DFT results

Compound  Symmetry  Theory  Remark  Pugh's ratio B/G  P-wave velocity VP [km s⁻¹]  vt [km s⁻¹]  vm [km s⁻¹]  Debye temperature TD [K]  Minimum lattice thermal conductivity [W/(m·K)]
Mg₈IrGa₂  C2/m  DFT (r2SCAN)  metallic, and in good metals electrons carry most of the heat  1.71  4.81  2.76  3.06  340  0.80
Na₂CrH₂F₈  C2/m  r2SCAN+U  -  1.72  4.69  2.68  2.98  401  1.1
Sc₃Ag₂Al₂  Cmmm  DFT (r2SCAN)  metallic, and in good metals electrons carry most of the heat  2.10  5.17  2.79  3.11  345  0.83
La₂Zn₄GaSi₃  P4̄m2  DFT (r2SCAN)  metallic, and in good metals electrons carry most of the heat  1.72  4.99  2.85  3.17  354  0.84
Mg₆VH₁₆  Fm3̄m  DFT (r2SCAN)  metallic, and in good metals electrons carry most of the heat  1.49  7.97  4.75  5.26  756  2.3
K9Fe2S7  P213  r2SCAN+rVV10  -  2.13  4.24  2.28  2.54  251  0.54
LaMn₁₀Si₂  C2  DFT (r2SCAN)  metallic, and in good metals electrons carry most of the heat  1.15  4.77  3.03  3.33  401  0.98
PtS₂Cl₂  C2/m  r2SCAN+rVV10  -  1.62  3.71  2.16  2.40  260  0.59
La₂Rh₃Si  R3̄m  DFT (r2SCAN)  metallic, and in good metals electrons carry most of the heat  3.47  4.49  2.05  2.31  260  0.68
Fe₃Ge₂  R3̄m  DFT (r2SCAN)  metallic, and in good metals electrons carry most of the heat  1.87  5.30  2.96  3.30  410  1.1
MnIr₈  I4/mmm  DFT (r2SCAN)  metallic, and in good metals electrons carry most of the heat  1.58  5.41  3.17  3.52  434  1.1
Sr₅BiAs₂  I4/mcm  r2SCAN+rVV10  -  1.33  3.75  2.30  2.54  234  0.45
ordered SrZn₂Ge₀.₅Si₁.₅  P4̄m2  DFT (r2SCAN)  metallic, and in good metals electrons carry most of the heat  1.84  4.88  2.74  3.05  338  0.80
Y₃RuSn₃  C2/m  DFT (r2SCAN)  metallic, and in good metals electrons carry most of the heat  2.23  4.35  2.31  2.58  262  0.58
NiTi2O2(PO4)2  P21/c  r2SCAN+U  -  1.85  7.46  4.18  4.66  614  1.7
YbAgBi  P63mc  r2SCAN+rVV10  metallic, and in good metals electrons carry most of the heat  2.36  2.89  1.50  1.68  170  0.38
SbO(AsO₄)  C2/c  DFT (r2SCAN)  -  1.92  5.44  3.02  3.36  421  1.1
PrTm3S6  P21/m  DFT (r2SCAN)  -  2.04  4.69  2.55  2.85  298  0.67
AgBi  P2₁/m  r2SCAN+rVV10  metallic, and in good metals electrons carry most of the heat  4.32  2.99  1.26  1.42  147  0.37
Cu₇Ag  R3̄m  DFT (r2SCAN)  metallic, and in good metals electrons carry most of the heat  3.03  4.81  2.30  2.59  334  0.98
holmium aluminate  Pnma  DFT (r2SCAN)  -  1.69  6.99  4.02  4.46  616  1.8
Sc₃ZrAs₄  Cmmm  DFT (r2SCAN)  metallic, and in good metals electrons carry most of the heat  1.49  5.96  3.54  3.92  428  0.97
PbTaF₇  P2₁/m  DFT (r2SCAN)  -  2.17  3.53  1.89  2.11  263  0.72
RbClO3  R3m  DFT (r2SCAN)  -  1.77  3.32  1.88  2.10  241  0.59